Task: estimate the DFT-r2SCAN result for cubic ScCoNiSn in No. 216.
Answer: lightness (L*) 77, a* (CIELAB colour) 4, CIELAB b* 11 and CIELAB chroma 11

Q: What does r2SCAN+U and HSE06 give for MnGe(BO3)2 in R-3?
A: The frequency of the highest polar LO mode is 1419 cm⁻¹.

Q: What does DFT-r2SCAN give for tetragonal Pd₃PtCu₄ in No. 123?
A: The Pd 4d PDOS at EF (states/eV/Pd atom) is 0.55, the Pt 5d PDOS at EF (states/eV/Pt atom) is 0.67 and the Cu 3d PDOS at EF (states/eV/Cu atom) is 0.28.

Task: estimate the DFT-r2SCAN result for K3Li2HgF9 in P-3m1.
Answer: shortest Li–F bond length 1.86 Å, shortest Hg–F bond length 2.08 Å and shortest K–F bond length 2.69 Å

Q: What does DFT-r2SCAN give for tetragonal BaCu₆As₄ in No. 139?
A: The average volume per atom is 17.9 Å^3/atom.

Task: estimate the DFT-r2SCAN result for tetragonal TiMnRu₂ in No. 123.
Answer: lightness (L*) 81, a* (CIELAB colour) -2, CIELAB b* -5 and CIELAB chroma 5

Task: estimate the HSE06 + SOC result for mobile electrons in tetragonal Ag₂CdSiO₄ in No. 82.
Answer: S at carrier concentration 1e+18 cm⁻³ and T = 900 K -503 uV/K, S at carrier concentration 1e+19 cm⁻³ and T = 900 K -307 uV/K and S at carrier concentration 1e+20 cm⁻³ and T = 900 K -132 uV/K

Task: estimate the r2SCAN+rVV10 result for triclinic C₂H₈CdN₄O₈Re₂S₂ in No. 2.
Answer: electron effective mass 18.00 m₀

Task: estimate the r2SCAN with HSE06 band edges result for a V_Pt center in orthorhombic MgPd₂PtO₆ in No. 65 (atomic chemical potentials pinned by the products of host decomposition).
Answer: ΔEf(q = 0) with the Fermi energy at the VBM 2.26 eV, ΔEf(q = -1) with the Fermi energy at the VBM 2.27 eV and ΔEf(q = -2) with the Fermi energy at the VBM 2.32 eV

Q: What does r2SCAN+rVV10 shifted to the HSE06 gap give for monoclinic BaSr₂CdBr₈ in No. 10?
A: The long-wavelength limit of the optical refractive index n∞ is 1.78, the high-frequency dielectric constant is 3.18, the index of refraction at 589 nm is 1.82, the Δn(λ → ∞) is 0.026, the Δn(589 nm) is 0.027 and the Abbe number is 31.

Task: estimate the DFT-r2SCAN result for orthorhombic CaPtPb₂O₆ in No. 65.
Answer: cell parameter a 7.566 Å, unit cell dimension b 10.69 Å, c-axis length 3.489 Å, crystallographic density Dx 8.776 g/cc, mean nearest-neighbour (NN) spacing 2.100 Å and shortest Pt nearest-neighbour distance 1.990 Å

Task: estimate the DFT-r2SCAN result for hexagonal Ca₅Bi₃O₁₂ in No. 189.
Answer: shear modulus μ 58.1 GPa, Young modulus 148 GPa, Poisson's coefficient ν 0.27, crystallographic density Dx 6.12 g/cc, modulus of hydrostatic compression 106 GPa and universal anisotropy index A^U 0.15